{"compound": "titanium vanadium fluoride TiVF6", "space_group": "No. 225", "method": "r2SCAN", "conventional cell volume (Z = 4) [Å³]": 472.0}
{"compound": "potassium lanthanum oxide K5LaO4", "space_group": "No. 71", "method": "r2SCAN", "unit cell volume [Å³]": 421.2, "number of formula units Z": 2}
{"compound": "IrPdNi2Si2", "space_group": "P4mm", "method": "HSE12", "unit cell volume (Z = 1) [Å³]": 72.77, "volume per atom [Å³]": 12.13}
{"compound": "CuGeSbSe", "space_group": "No. 160", "method": "r2SCAN", "unit cell volume (hexagonal axes) [Å³]": 293.5, "number of formula units Z": 3, "volume per atom [Å³]": 24.46}
{"compound": "lithium scandium sulfide LiScS2", "space_group": "No. 166", "method": "PBE+D3(BJ)-ATM", "volume of the unit cell (hexagonal axes, 12 atoms) [Å³]": 205.4}
{"compound": "barium rhodium aluminum silicide BaRhAl4Si2", "space_group": "No. 123", "method": "HSE06", "cell volume [Å³]": 151.0, "number of atoms in the cell": 8}
{"compound": "GaAlSiO4", "space_group": "Pna21", "method": "r2SCAN", "cell volume [Å³]": 403.2, "number of formula units Z": 4}
{"compound": "mercury beryllium telluride HgBeTe2", "space_group": "No. 122", "method": "HSE06", "unit cell volume (Z = 4) [Å³]": 446.7}
{"compound": "Ce-Ni-Zn compound Ce2NiZn3", "space_group": "No. 25", "method": "PBEsol", "cell volume (Z = 1) [Å³]": 110.8, "volume per atom [Å³]": 18.47}
{"compound": "calcium lanthanum oxide Ca4LaO5", "space_group": "No. 87", "method": "r2SCAN", "unit cell volume [Å³]": 290.8, "number of atoms in the cell": 20}
{"compound": "scandium copper hafnium sulfide ScCuHfS4", "space_group": "No. 74", "method": "PBEsol", "unit-cell volume [Å³]": 542.7, "number of formula units Z": 4}
{"compound": "BeMgSi2As4", "space_group": "No. 121", "method": "r2SCAN", "cell volume V [Å³]": 336.0, "number of atoms in the cell": 16}
{"compound": "Rb2NiBr2Cl4", "space_group": "No. 139", "method": "r²SCAN+U+rVV10", "unit cell volume (18 atoms) [Å³]": 476.1}
{"compound": "Mg-Rh compound Mg5Rh3", "space_group": "No. 139", "method": "r2SCAN", "cell volume V (16 atoms) [Å³]": 253.6}
{"compound": "Zn2HgBiI3", "space_group": "Pm", "method": "PET-OMAD-S (machine-learned potential)", "remark": "doubtful: it relaxed to a cell whose proportions differ from the given one's by over 8%", "volume of the unit cell [Å³]": 269.1, "number of atoms in the cell": 7, "volume per atom [Å³]": 38.44}
{"compound": "rubidium yttrium copper sulfide RbY2CuS4", "space_group": "No. 63", "method": "PBEsol", "unit cell volume (Z = 4) [Å³]": 721.3}
{"compound": "VIr", "space_group": "Pm-3m", "method": "r2SCAN", "volume of the unit cell [Å³]": 28.18, "number of atoms in the cell": 2}
{"compound": "Cs2AuBi", "space_group": "Cmcm", "method": "PET-OMAD-S (machine-learned potential)", "unit cell volume (16 atoms) [Å³]": 668.7, "volume per atom [Å³]": 41.79}
{"compound": "pyrargyrite Ag3SbS3", "space_group": "No. 161", "method": "PBEsol", "volume of the unit cell (hexagonal axes) [Å³]": 893.1, "number of atoms in the cell": 42}
{"compound": "Fe-Zr-Ga compound Fe2ZrGa", "space_group": "No. 51", "method": "r2SCAN", "conventional cell volume [Å³]": 121.8, "number of formula units Z": 2}
{"compound": "GeSiC2", "space_group": "No. 115", "method": "GFN1-xTB (tight binding)", "conventional cell volume [Å³]": 47.08, "number of formula units Z": 1}
{"compound": "BN", "space_group": "R3m", "method": "HSE06", "conventional cell volume (hexagonal axes) [Å³]": 65.34, "number of formula units Z": 3, "volume per atom [Å³]": 10.89}
{"compound": "Ni-Ag-Cu compound NiAgCu2", "space_group": "No. 123", "method": "MACE-MPA-0 (machine-learned potential)", "volume of the conventional unit cell [Å³]": 52.84, "number of atoms in the cell": 4, "volume per atom [Å³]": 13.21}
{"compound": "zirconium telluride Zr3Te2", "space_group": "No. 139", "method": "rev-vdW-DF2", "volume of the unit cell [Å³]": 251.1, "number of atoms in the cell": 10}